Computed values

monoclinic MnPdO4 (P21/c) by r2SCAN+U => energy separation to the next valence band of the same spin 0.01 eV
cubic ordered In0.875Ga0.125P (F-43m), positive charge carriers (holes) by PBEsol on HSE06 bands+SOC => drift mobility at 300 K 180 cm2/V·s, 300 K thermoelectric weighted mobility (μ_W) 160 cm2/V·s, carrier diffusion coefficient at 300 K 4.7 cm²/s, transport relaxation time τ at 300 K 61 fs, relative contribution of the acoustic branches to electrical resistivity (nearest 5%) 20, conductivity effective mass at 300 K 0.59 m0
tetragonal Ca2Pt7InAs3(116) slab (I-4m2) by r2SCAN => work function 4.5 eV
orthorhombic V2Ru3Ge (Cmmm) by r2SCAN+SOC => spin magnetization 0.10 T
Cs2AgBiBr6 (Fm-3m) by HSE03 => computed band gap E_g 2.1 eV [lab value: band gap = 2.3 eV (indirect)]
monoclinic Ba(IO3)2·H2O (C2/c) by r2SCANh => formation enthalpy -1.1 eV/atom [lab value: formation enthalpy = -1337 kJ/mol for Ba(IO3)2(H2O) (monoclinic, 298 K)]
SrCaZnSbAs (Cmc21), electrons by r2SCAN+SOC (remark: The undoped crystal's own electrons and holes change the coefficient by 10 μV/K or more up to 10¹⁸ per cm³ at 900 K, and the second set's often at heavier doping and lower temperature too. Those values hang on the gap, and on giving electrons and holes the same relaxation time. r2SCAN usually makes a gap too narrow. HSE06 gives these bands a gap of 0.83 eV) => maximum PF/τ at 300 K 4.1 ×10¹⁰ W/(m K² s), maximum PF/τ at 600 K 12 ×10¹⁰ W/(m K² s), maximum PF/τ at 900 K 24 ×10¹⁰ W/(m K² s)
HfCuSi2 (P4/nmm) by r2SCAN => work of adhesion on sapphire(0001) (r2SCAN) 1.04 J m-2